Simulation summary

Formula  Symmetry  Method  Result
Rh3Cu  I4/mmm, no. 139  r²SCAN  energy above the convex hull 30 meV atom⁻¹; energy of cohesion 5.02 eV per atom; D(E_F) 1.13 per eV per atom; band-structure Sommerfeld coefficient γ_band 10.68 mJ/(mol K²); density ρ 11.67 g/cm³
Sr2Ag5In4  Fmmm, no. 69  r²SCAN  energy above the convex hull 71 meV atom⁻¹; energy of cohesion 2.77 eV per atom; D(E_F) 0.38 per eV per atom; band-structure Sommerfeld coefficient γ_band 9.8 mJ/(mol K²); density ρ 7.08 g/cm³
NiPd12Bi3  P4/mmm  r²SCAN  energy above the convex hull 30 meV atom⁻¹; energy of cohesion 3.96 eV per atom; D(E_F) 0.44 per eV per atom; band-structure Sommerfeld coefficient γ_band 16.6 mJ/(mol K²); density ρ 12.36 g/cm³; formation enthalpy with spin-orbit coupling -0.125 eV per atom
BaScGe  P4/nmm, no. 129  r2SCAN+rVV10  energy above the convex hull 42 meV atom⁻¹; energy of cohesion 4.22 eV per atom; D(E_F) 0.40 per eV per atom; band-structure Sommerfeld coefficient γ_band 2.79 mJ/(mol K²); density ρ 4.83 g/cm³
Rh2PdSb  P4/mmm, no. 123  r²SCAN  energy above the convex hull 81 meV atom⁻¹; energy of cohesion 4.65 eV per atom; D(E_F) 0.81 per eV per atom; band-structure Sommerfeld coefficient γ_band 7.64 mJ/(mol K²); density ρ 11.67 g/cm³; formation enthalpy with spin-orbit coupling -0.259 eV per atom
Y2RuZn6  P-3m1, no. 164  r²SCAN  energy above the convex hull 29 meV atom⁻¹; energy of cohesion 2.95 eV per atom; D(E_F) 0.54 per eV per atom; band-structure Sommerfeld coefficient γ_band 11.34 mJ/(mol K²); density ρ 7.12 g/cm³
ScCu5Zn7  Imm2, no. 44  r²SCAN  energy above the convex hull 6 meV atom⁻¹; energy of cohesion 2.79 eV per atom; D(E_F) 0.41 per eV per atom; band-structure Sommerfeld coefficient γ_band 12.5 mJ/(mol K²); density ρ 7.68 g/cm³
Rb4Sc3USe8  R-3m, no. 166  r2SCAN+rVV10  energy above the convex hull 17 meV atom⁻¹; energy of cohesion 4.51 eV per atom; D(E_F) 0.07 per eV per atom; band-structure Sommerfeld coefficient γ_band 2.7 mJ/(mol K²); density ρ 4.93 g/cm³; formation enthalpy with spin-orbit coupling -1.783 eV per atom
ScMg2Ag2  Cmmm, no. 65  r²SCAN  energy above the convex hull 81 meV atom⁻¹; energy of cohesion 2.77 eV per atom; D(E_F) 0.47 per eV per atom; band-structure Sommerfeld coefficient γ_band 5.55 mJ/(mol K²); density ρ 4.95 g/cm³
MgNi10P3  Fm-3m, no. 225  r²SCAN  energy above the convex hull 39 meV atom⁻¹; energy of cohesion 4.59 eV per atom; D(E_F) 0.52 per eV per atom; band-structure Sommerfeld coefficient γ_band 17.2 mJ/(mol K²); density ρ 7.11 g/cm³
PdCu2Al4  I4/mmm, no. 139  r²SCAN  energy above the convex hull 84 meV atom⁻¹; energy of cohesion 4.10 eV per atom; D(E_F) 0.20 per eV per atom; band-structure Sommerfeld coefficient γ_band 3.36 mJ/(mol K²); density ρ 5.50 g/cm³
BaPd2InGa  P4/nmm  r²SCAN  energy above the convex hull 75 meV atom⁻¹; energy of cohesion 3.76 eV per atom; D(E_F) 0.55 per eV per atom; band-structure Sommerfeld coefficient γ_band 6.45 mJ/(mol K²); density ρ 7.68 g/cm³
Mg5Bi  Pmmn, no. 59  r²SCAN  energy above the convex hull 86 meV atom⁻¹; energy of cohesion 1.86 eV per atom; D(E_F) 0.41 per eV per atom; band-structure Sommerfeld coefficient γ_band 5.76 mJ/(mol K²); density ρ 3.85 g/cm³; formation enthalpy with spin-orbit coupling -0.033 eV per atom
ZrNbB2  Amm2, no. 38  r²SCAN  energy above the convex hull 46 meV atom⁻¹; energy of cohesion 6.91 eV per atom; D(E_F) 0.35 per eV per atom; band-structure Sommerfeld coefficient γ_band 3.28 mJ/(mol K²); density ρ 6.86 g/cm³
hexagonal YPdAl  P-62m  r²SCAN  energy above the convex hull 16 meV atom⁻¹; energy of cohesion 4.84 eV per atom; D(E_F) 0.66 per eV per atom; band-structure Sommerfeld coefficient γ_band 4.68 mJ/(mol K²); density ρ 6.19 g/cm³
SrCu2Ga5  Immm, no. 71  r²SCAN  energy above the convex hull 43 meV atom⁻¹; energy of cohesion 3.27 eV per atom; D(E_F) 0.27 per eV per atom; band-structure Sommerfeld coefficient γ_band 5.20 mJ/(mol K²); density ρ 6.58 g/cm³
Pr5Ru19P12  P-62m, no. 189  r²SCAN  energy above the convex hull 0.0 meV atom⁻¹; D(E_F) 0.45 per eV per atom; band-structure Sommerfeld coefficient γ_band 38.5 mJ/(mol K²); density ρ 9.05 g/cm³
TaMoFe4  F-43m, no. 216  r²SCAN  energy above the convex hull 77 meV atom⁻¹; energy of cohesion 5.37 eV per atom; D(E_F) 0.55 per eV per atom; band-structure Sommerfeld coefficient γ_band 7.80 mJ/(mol K²); density ρ 10.47 g/cm³; formation enthalpy with spin-orbit coupling 0.005 eV per atom
Ba2SrAu3  P-3m1, no. 164  r²SCAN  energy above the convex hull 45 meV atom⁻¹; energy of cohesion 3.44 eV per atom; D(E_F) 0.72 per eV per atom; band-structure Sommerfeld coefficient γ_band 10.20 mJ/(mol K²); density ρ 8.67 g/cm³; formation enthalpy with spin-orbit coupling -0.743 eV per atom
VMn2B4  Immm, no. 71  r²SCAN  energy above the convex hull 0.0 meV atom⁻¹; energy of cohesion 5.76 eV per atom; D(E_F) 0.25 per eV per atom; band-structure Sommerfeld coefficient γ_band 4.20 mJ/(mol K²); density ρ 5.94 g/cm³
CrFe5  C2/m, no. 12  r²SCAN  energy above the convex hull 51 meV atom⁻¹; energy of cohesion 4.42 eV per atom; D(E_F) 0.55 per eV per atom; band-structure Sommerfeld coefficient γ_band 7.68 mJ/(mol K²); density ρ 7.74 g/cm³
HfTi2Ga  P4/mmm, no. 123  r²SCAN  energy above the convex hull 74 meV atom⁻¹; energy of cohesion 4.94 eV per atom; D(E_F) 0.74 per eV per atom; band-structure Sommerfeld coefficient γ_band 7.00 mJ/(mol K²); density ρ 8.16 g/cm³; formation enthalpy with spin-orbit coupling -0.300 eV per atom
YAgGa2Al  I-4m2  r²SCAN  energy above the convex hull 0.0 meV atom⁻¹; energy of cohesion 3.75 eV per atom; D(E_F) 0.19 per eV per atom; band-structure Sommerfeld coefficient γ_band 2.30 mJ/(mol K²); density ρ 6.37 g/cm³
CaHf2Ir3  P4/mmm, no. 123  r²SCAN  energy above the convex hull 0.0 meV atom⁻¹; energy of cohesion 6.90 eV per atom; D(E_F) 0.42 per eV per atom; band-structure Sommerfeld coefficient γ_band 6.00 mJ/(mol K²); density ρ 14.64 g/cm³; formation enthalpy with spin-orbit coupling -0.860 eV per atom
AgGaAl  I4mm, no. 107  r²SCAN  energy above the convex hull 94 meV atom⁻¹; energy of cohesion 3.03 eV per atom; D(E_F) 0.36 per eV per atom; band-structure Sommerfeld coefficient γ_band 2.52 mJ/(mol K²); density ρ 6.72 g/cm³
Ba3Pt3Sn  Cmcm  r²SCAN  energy above the convex hull 89 meV atom⁻¹; energy of cohesion 4.61 eV per atom; D(E_F) 0.65 per eV per atom; band-structure Sommerfeld coefficient γ_band 10.71 mJ/(mol K²); density ρ 9.24 g/cm³; formation enthalpy with spin-orbit coupling -0.797 eV per atom
BaMg4AgZn2  R-3m, no. 166  r²SCAN  energy above the convex hull 93 meV atom⁻¹; energy of cohesion 1.92 eV per atom; D(E_F) 0.43 per eV per atom; band-structure Sommerfeld coefficient γ_band 8.08 mJ/(mol K²); density ρ 4.05 g/cm³
BaPd3Si2  P6/mmm, no. 191  r²SCAN  energy above the convex hull 88 meV atom⁻¹; energy of cohesion 4.61 eV per atom; D(E_F) 0.59 per eV per atom; band-structure Sommerfeld coefficient γ_band 8.40 mJ/(mol K²); density ρ 7.55 g/cm³
La3GeI3  I4132, no. 214  r2SCAN+rVV10  energy above the convex hull 0.0 meV atom⁻¹; energy of cohesion 4.53 eV per atom; D(E_F) 0.41 per eV per atom; band-structure Sommerfeld coefficient γ_band 6.86 mJ/(mol K²); density ρ 5.71 g/cm³; formation enthalpy with spin-orbit coupling -1.501 eV per atom
Mg8Au  I4/mmm, no. 139  r²SCAN  energy above the convex hull 66 meV atom⁻¹; energy of cohesion 2.03 eV per atom; D(E_F) 0.36 per eV per atom; band-structure Sommerfeld coefficient γ_band 7.65 mJ/(mol K²); density ρ 3.46 g/cm³; formation enthalpy with spin-orbit coupling -0.131 eV per atom
SrMgAg2Sn2  P-3m1  r²SCAN  energy above the convex hull 44 meV atom⁻¹; energy of cohesion 2.98 eV per atom; D(E_F) 0.42 per eV per atom; band-structure Sommerfeld coefficient γ_band 6.00 mJ/(mol K²); density ρ 6.34 g/cm³; formation enthalpy with spin-orbit coupling -0.350 eV per atom
Sr2Ca6Mg  P-6m2  r²SCAN  energy above the convex hull 89 meV atom⁻¹; energy of cohesion 1.91 eV per atom; D(E_F) 0.81 per eV per atom; band-structure Sommerfeld coefficient γ_band 17.19 mJ/(mol K²); density ρ 1.84 g/cm³